First-principles data

CrRh4Zn3 (P4/mmm) by DFT (r2SCAN) -> density of electronic states at εF 0.38 per eV per atom
Nb3Mn8Rh (P3m1) by DFT (r2SCAN) -> density of electronic states at εF 0.74 per eV per atom
Mn2FeF8 (I-42m) by r2SCAN+U -> density of electronic states at εF 0.15 per eV per atom
Hf4Bi2AsP (P-3m1) by DFT (r2SCAN) -> density of electronic states at εF 0.25 per eV per atom
Mg8NiIn5 (I-4) by DFT (r2SCAN) -> density of electronic states at εF 0.31 per eV per atom
LaMg9Rh2 (I41/amd) by DFT (r2SCAN) -> density of electronic states at εF 0.47 per eV per atom
YNi4Al (Cmmm) by DFT (r2SCAN) -> density of electronic states at εF 0.49 per eV per atom
BaCu3Si2 (C2/m) by DFT (r2SCAN) -> density of electronic states at εF 0.33 per eV per atom
Y4CSe (C2/c) by DFT (r2SCAN) -> density of electronic states at εF 0.55 per eV per atom
KBa2Os3O12 (R-3m) by DFT (r2SCAN) -> density of electronic states at εF 0.10 per eV per atom
VO2Te (C2/m) by r2SCAN+U+rVV10 -> density of electronic states at εF 0.30 per eV per atom
SrAg2Au3 (P6/mmm) by DFT (r2SCAN) -> density of electronic states at εF 0.34 per eV per atom